Calculated properties

When Cu1 In1 Nb2 (P4/mmm) is calculated with r2SCAN meta-GGA, the interband part of Im ε(ω) at a photon energy of 0.5 eV is 41, the interband part of Im ε(ω) at a photon energy of 0.75 eV is 28, the interband part of Im ε(ω) at a photon energy of 1 eV is 26, the interband part of Im ε(ω) at a photon energy of 1.25 eV is 22, the interband part of Im ε(ω) at a photon energy of 1.5 eV is 20 and the interband part of Im ε(ω) at a photon energy of 2 eV is 17.
We ran r2SCAN meta-GGA on Pd2 Pt1 W1 (I4/mmm) (+1.5% (001) biaxial strain) and found that its near-Fermi-level density of states (DOS, window half-width ≈ 0.2 eV) is 0.582 states/eV per atom, its average band velocity magnitude at E_F is 4.667 10⁵ m/s, its E_strain is 8.114 meV per atom and its average in-plane stress (tensile positive) is 5.471 GPa.
We ran r2SCAN meta-GGA on Zr2GaP (P21/m) and found that its average Bader volume of Zr is 15.3 Å3, its average Bader volume of Ga is 19.4 Å3 and its average Bader volume of P is 21.1 Å3.
We ran r2SCAN meta-GGA on YTOS (I4/mmm) and found that its mean surface energy of the equilibrium morphology is 0.63 J m⁻², its fraction of the Wulff shape covered by the predominant {hkl} family is 56 %, its flatness of the Wulff polyhedron is 2.93, its elongation of the Wulff polyhedron is 1, its sphericity of the Wulff shape is 0.76 and its formation energy ΔE_f for a 5 nm crystallite is -3.106 eV/atom.